Calculated properties

ThRuSi3 (space group I4mm) by derived from the RPA on the volume (on r²SCAN's orbitals) -> mass of Th per volume by the RPA 4.36 g/cm³